First-principles data

Q: What does HSE06 with spin–orbit coupling give for BaGe7P12 in R-3?
A: The intrinsic thermopower at 900 K with a scattering rate proportional to the density of states is 522 μV K⁻¹.